According to r²SCAN+rVV10, CsI5LiY (C2/c) has a Li quadrupolar coupling magnitude of 0.027 MHz, a highest-frequency Li NQR line of 0.014 MHz, an EFG V_zz (Y) of 1.71 ×10²¹ V/m² and an asymmetry parameter of the electric field gradient at Y of 0.80.

According to r²SCAN, Cu3DyGa2 (P6/mmm) has a Ga quadrupolar coupling magnitude of 28.6 MHz and a highest-frequency Ga NQR line of 14.3 MHz.

At the r²SCAN+U level, CaMnO6Te (P-31c) shows an O quadrupolar coupling magnitude of 5.87 MHz and a highest-frequency O NQR line of 1.57 MHz.

According to r²SCAN, Ca4Pd3Zn (I4/mcm) has a Zn quadrupolar coupling magnitude of 4.19 MHz and a highest-frequency Zn NQR line of 1.26 MHz.